Q: What does r2SCAN give for TiTaZn₄ [F4̄3m, #216]?
A: The Ti 3d PDOS at EF (states/eV/Ti atom) is 0.98, the Ta 5d PDOS at EF (states/eV/Ta atom) is 1.14 and the Zn 3d PDOS at EF (states/eV/Zn atom) is 0.015.

Task: estimate the r2SCAN+U result for FeClF [P4₂/mmc, #131].
Answer: energy above hull (E_hull) 0.0 meV atom⁻¹ and theoretical density 3.59 g/cc